Simulation summary

* AsEuHZn [P3m1]: DFT (r2SCAN) unit-cell volume (Z = 1) 70.16 Å³
* Ca$_{2}$S$_{3}$SeZn$_{2}$ [Pm]: AM05 unit-cell volume 193.6 Å³, number of atoms in the cell 8
* ZrPt2Cu [I4/mmm]: SevenNet-0 (machine-learned potential) unit-cell volume 129.1 Å³, number of atoms in the cell 8
* TiNbSb [P4/nmm]: PET-OMat-S (machine-learned potential) unit-cell volume 113.2 Å³, number of formula units Z 2, volume per atom 18.86 Å³
* La2PtCuC [P4/mmm]: N12 unit-cell volume (5 atoms) 107.7 Å³
* rutile titanium dioxide [P4$_{2}$/mnm]: DFT-PBEsol unit-cell volume (Z = 2) 62.11 Å³
* LaTaO4 [Cmc21]: DFT-PBEsol unit-cell volume (24 atoms) 323.7 Å³
* AcLa$_{3}$O$_{13}$Si$_{4}$ [P$\bar{1}$]: DFT (r2SCAN) unit-cell volume (42 atoms) 588.8 Å³
* copper aluminum ditelluride [P2$_{1}$/c]: r2SCAN+rVV10 unit-cell volume (16 atoms) 448.8 Å³, volume per atom 28.05 Å³
* I$_{2}$OSr$_{2}$ [Ibam]: r2SCAN+rVV10 unit-cell volume 625.0 Å³, number of atoms in the cell 20
* SnGeSi8 [P1]: PET-OMAD-S (machine-learned potential) unit-cell volume 214.2 Å³, number of formula units Z 1
* CoIn$_{4}$NiSc$_{2}$ [Amm2]: DFT (r2SCAN) unit-cell volume (Z = 2) 304.3 Å³, volume per atom 19.02 Å³
* BGaN$_{2}$ [Aem2]: r2SCAN+rVV10 unit-cell volume (16 atoms) 170.3 Å³
* In2O3 [P63/mmc]: DFT-PBEsol unit-cell volume (10 atoms) 134.6 Å³
* Ga26O3N21 [Pm]: DFT (r2SCAN) unit-cell volume 600.5 Å³, number of atoms in the cell 50
* A15 trimolybdenum silicide: DFT (LDA) unit-cell volume (Z = 2) 112.6 Å³
* quartz-type aluminum arsenate: MACE-MPA-0 (machine-learned potential) unit-cell volume 266.4 Å³, number of formula units Z 3, volume per atom 14.80 Å³
* AlNOZn [Pca2$_{1}$]: DFT (r2SCAN) unit-cell volume 176.2 Å³, number of atoms in the cell 16
* At$_{2}$Cl$_{2}$Cs$_{2}$Pb [I4/mmm]: DFT (r2SCAN) unit-cell volume (Z = 2) 639.8 Å³
* Cu$_{3}$Pt [Pm$\bar{3}$m]: vdW-DF3-opt2 unit-cell volume (4 atoms) 50.72 Å³
* CoMnRhSc [F$\bar{4}$3m]: DFT (r2SCAN) unit-cell volume 230.7 Å³, number of formula units Z 4
* CCoY [P4$_{2}$/mmc]: PET-OMat-S (machine-learned potential) unit-cell volume 90.69 Å³, number of atoms in the cell 6
* Cs$_{2}$HgO$_{2}$ [I4/mmm]: DFT (r2SCAN) unit-cell volume 284.1 Å³, number of atoms in the cell 10
* Ag$_{3}$Co [Pmm2]: EAM (force field) unit-cell volume (4 atoms) 62.89 Å³